1. CuHgTlTe3 (Cm): LDA minimum optical phonon frequency ω_min at the Γ point (imaginary modes negative) 28.20 cm⁻¹
2. Rb3KCd2Pb2 (Pm): PBEsol minimum optical phonon frequency ω_min at the Γ point (imaginary modes negative) 34.94 cm⁻¹
3. BAl3P3Sb (P3m1): MACE-MPA-0 (machine-learned potential) minimum optical phonon frequency ω_min at the Γ point (imaginary modes negative) 50.75 cm⁻¹
4. Al4NP2As (P-4m2): GFN1-xTB (tight binding) minimum optical phonon frequency ω_min at the Γ point (imaginary modes negative) 62.43 cm⁻¹
5. TiNbMoRu (F-43m): PBEsol minimum optical phonon frequency ω_min at the Γ point (imaginary modes negative) 201.4 cm⁻¹
6. GdScO2 (R-3m), external pressure of 12 GPa: PBEsol minimum optical phonon frequency ω_min at the Γ point (imaginary modes negative) 123.9 cm⁻¹
7. LaSnN2I (P2_1/m), external pressure of 2 GPa: PBEsol minimum optical phonon frequency ω_min at the Γ point (imaginary modes negative) 52.71 cm⁻¹
8. Pb2SeTe (P-3m1): MACE-MPA-0 (machine-learned potential) minimum optical phonon frequency ω_min at the Γ point (imaginary modes negative) 23.19 cm⁻¹
9. Rh5Ag (P4/mmm), external pressure of 4 GPa: MACE-MPA-0 (machine-learned potential) minimum optical phonon frequency ω_min at the Γ point (imaginary modes negative) 77.39 cm⁻¹
10. CdAlSbSe (R3m), (0001) biaxial strain, ε∥ = -3%, ε⊥ = 0: MACE-MPA-0+D3(BJ) (machine-learned potential) minimum optical phonon frequency ω_min at the Γ point (imaginary modes negative) 32.47 cm⁻¹
11. RbTl2InBr4 (P2/m): PET-MAD-S 1.6 (machine-learned potential) minimum optical phonon frequency ω_min at the Γ point (imaginary modes negative) -29.60 cm⁻¹
12. CrCo7 (P-6m2): MEAM (force field) minimum optical phonon frequency ω_min at the Γ point (imaginary modes negative) 103.1 cm⁻¹